Computed values

We ran HSE06 on Au<sub>3</sub>PSe<sub>4</sub> (I-42m) and found that its volume of the conventional unit cell is 392.4 Å³ and its number of atoms in the cell is 16.
When CdSnO2 (P4mm) is calculated with PBE+D3(BJ), the volume of the conventional unit cell (Z = 1) is 67.35 Å³ and the volume per atom is 16.84 Å³.
We ran PET-OMat-S (machine-learned potential) on Cu<sub>16</sub>Rh<sub>4</sub>TiTa<sub>3</sub> (P-43m) and found that its volume of the conventional unit cell is 309.6 Å³ and its number of atoms in the cell is 24.
We ran HSE06 on Ba<sub>2</sub>STe (P4/mmm) and found that its volume of the conventional unit cell (4 atoms) is 154.4 Å³.